Computed values

crystal  symmetry  theory  volume of the unit cell (12 atoms) [Å³]  volume per atom [Å³]
VTeF  Cmmm  r2SCAN+rVV10  221.9  18.49